Calculated properties

Pb2HgCl6 (Pnnm) / r2SCAN+rVV10 / unit cell volume (Z = 2) 548.5 Å³
Y2RuAgC (P4/mmm) / MS-PBEl / unit-cell volume (Z = 1) 96.91 Å³ / volume per atom 19.38 Å³
Ga7SbAs8 (Pm) / r2SCAN / volume of the conventional unit cell (Z = 1) 383.8 Å³
SnS (Pnma) / optB86b-vdW / conventional cell volume 194.4 Å³ / number of atoms in the cell 8
Fe2Pd5 (C2/c) / r2SCAN / volume of the conventional unit cell (28 atoms) 402.9 Å³
AgPdNbO4 (Imma) / r2SCAN / unit cell volume (28 atoms) 379.4 Å³
TiRu5 (Amm2) / SevenNet-l3i5 (machine-learned potential) / cell volume (Z = 2) 169.9 Å³
CaAg2SiSe4 (I-42m) / r2SCAN / conventional cell volume 386.9 Å³ / number of formula units Z 2
Ca2Ir (Fm-3m) / r2SCAN+rVV10 / cell volume 314.2 Å³ / number of atoms in the cell 12
TiAgZn2 (Fm-3m) / PBEsol / cell volume V (Z = 4) 237.8 Å³
Co6Fe3Si3O16 (C2) / r2SCAN / cell volume V (56 atoms) 548.2 Å³
Rb2SmTmO4 (P2/m) / r2SCAN / volume of the conventional unit cell 138.1 Å³ / number of formula units Z 1
SrGaGeH (P3m1) / vdW-DF-C09 / unit cell volume 75.65 Å³ / number of atoms in the cell 4
low-temperature germanium disulfide (Fdd2) / OFR2 / volume of the unit cell 1849 Å³ / number of atoms in the cell 72 / volume per atom 25.68 Å³
Sr8ZnAl2 (C2/m) / r2SCAN / volume of the unit cell (Z = 2) 878.0 Å³
Pt3Ag2 (R-3m) / BEEF-vdW / unit cell volume (hexagonal axes, 15 atoms) 250.8 Å³ / volume per atom 16.72 Å³
Ti12GaAl3 (Pmmm) / r2SCAN / conventional cell volume 266.6 Å³ / number of formula units Z 1 / volume per atom 16.66 Å³
LaOsIrSi2 (I-4m2) / r2SCAN+rVV10 / cell volume 176.2 Å³ / number of formula units Z 2
PtAgRh3 (R3m) / PET-OMAD-S (machine-learned potential) / unit cell volume (hexagonal axes) 215.3 Å³ / number of formula units Z 3 / volume per atom 14.35 Å³
SrPbTi2O6 (I4mm) / r2SCAN+rVV10 / cell volume (20 atoms) 242.4 Å³ / volume per atom 12.12 Å³
Ru4GeSi3 (R3) / MACE-MPA-0 (machine-learned potential) / unit cell volume (hexagonal axes) 325.3 Å³ / number of formula units Z 3
sodium manganese trifluoride (Pm-3m) / PBEsol / cell volume V (Z = 1) 69.45 Å³
B2 indium monotelluride / MS0 / conventional cell volume 54.90 Å³ / number of formula units Z 1 / volume per atom 27.45 Å³
Cs2MnPdCl6 (R-3m) / r2SCAN+U+rVV10 / unit cell volume (hexagonal axes) 1534 Å³ / number of atoms in the cell 60 / volume per atom 25.57 Å³